Calculated properties

r2SCAN+U shifted to the HSE06 gap run on BaLaMnO4 (Pnma, No. 62) finished: refractive index at long wavelengths = 2.08, electronic permittivity = 4.34, refractive index at 589 nm = 2.14, birefringence at long wavelengths = 0.042, birefringence at 589 nm = 0.052, Abbe number = 27
r2SCAN+rVV10 shifted to the HSE06 gap run on TlLaTeSe (R3m, No. 160) finished: refractive index at long wavelengths = 2.80, electronic permittivity = 7.83, refractive index at 589 nm = 3.14, birefringence at long wavelengths = 0.006, birefringence at 589 nm = 0.004, onset of direct absorption at 1 per μm = 2.70 eV